Computed values

formula	symmetry	method	remark	result
ZrSi2(010) grown on Gd3NbO7(010)	-	r2SCAN+rVV10	this method failed a lab check: work of separation	interface separation energy 1.50 J/m²
Zr3Mo	P4/mmm	DFT-r2SCAN	-	reflectivity at 450 nm 49 %; reflectivity at 550 nm 52 %; reflectivity at 633 nm 57 %; reflectivity at 650 nm 57 %